{"formula": "orthorhombic calcium ferrate(IV)", "sg": "Pnma", "case": "double counting: following, bands: pbesol, kelvin: 600", "xc": "PBEsol+DMFT at 600 K, paramagnetic, with an assumed rate for phonons", "electrical resistivity ρ of the paramagnetic phase at 600 K from DMFT [μΩ·cm]": 479, "paramagnetic DMFT Seebeck coefficient at 600 K [uV/K]": -3}